Calculated properties

Na3AlSb2 (space group Ibam) / r2SCAN+rVV10 / maximum n⁷p²/(ρv) for Brillouin scattering 1716 10⁻⁹ m² s/kg / pressure coefficient of the mean refractive index 13.64 10⁻³ per GPa / largest stress-optical coefficient 107.38 per TPa / highest AO figure of merit for longitudinal acoustic waves 71.11 10⁻¹⁵ s³/kg
Ca4PBr5 (space group C2/m) / r2SCAN+rVV10 / maximum n⁷p²/(ρv) for Brillouin scattering 395.3 10⁻⁹ m² s/kg / pressure coefficient of the mean refractive index 27.31 10⁻³ per GPa / largest stress-optical coefficient 7.2 per TPa / highest AO figure of merit for longitudinal acoustic waves 28.71 10⁻¹⁵ s³/kg
RbBeP (rubidium beryllium phosphide) (space group P63/mmc) / r2SCAN+rVV10 / maximum n⁷p²/(ρv) for Brillouin scattering 193 10⁻⁹ m² s/kg / pressure coefficient of the mean refractive index 8.23 10⁻³ per GPa / largest stress-optical coefficient 6.29 per TPa / highest AO figure of merit for longitudinal acoustic waves 2.69 10⁻¹⁵ s³/kg
ordered Cs0.5Rb0.25K0.25I (space group Pmm2) / r2SCAN+rVV10 / maximum n⁷p²/(ρv) for Brillouin scattering 237.3 10⁻⁹ m² s/kg / pressure coefficient of the mean refractive index 37.95 10⁻³ per GPa / largest stress-optical coefficient 11.1 per TPa / highest AO figure of merit for longitudinal acoustic waves 26.98 10⁻¹⁵ s³/kg
Ca7Hg5O6Br12 (space group Pm) / r2SCAN+rVV10 / maximum n⁷p²/(ρv) for Brillouin scattering 789.3 10⁻⁹ m² s/kg / pressure coefficient of the mean refractive index 23.18 10⁻³ per GPa / largest stress-optical coefficient 31.4 per TPa / highest AO figure of merit for longitudinal acoustic waves 33.02 10⁻¹⁵ s³/kg
K2NiH6 (potassium nickel hydride) (space group Fm-3m) / r2SCAN+rVV10 / maximum n⁷p²/(ρv) for Brillouin scattering 130.4 10⁻⁹ m² s/kg / pressure coefficient of the mean refractive index 19.88 10⁻³ per GPa / largest stress-optical coefficient 7.9 per TPa / highest AO figure of merit for longitudinal acoustic waves 7.08 10⁻¹⁵ s³/kg
Cs2CeCl6 (dicesium cerium hexachloride) (space group P-3m1) / r2SCAN+rVV10 / maximum n⁷p²/(ρv) for Brillouin scattering 433.2 10⁻⁹ m² s/kg / pressure coefficient of the mean refractive index 42.50 10⁻³ per GPa / largest stress-optical coefficient 17.7 per TPa / highest AO figure of merit for longitudinal acoustic waves 39.48 10⁻¹⁵ s³/kg
K2Zn2O3 (potassium zinc oxide) (space group P21/c) / r2SCAN+rVV10 / maximum n⁷p²/(ρv) for Brillouin scattering 13.9 10⁻⁹ m² s/kg / pressure coefficient of the mean refractive index -2.30 10⁻³ per GPa / largest stress-optical coefficient 13.5 per TPa / highest AO figure of merit for longitudinal acoustic waves 1.32 10⁻¹⁵ s³/kg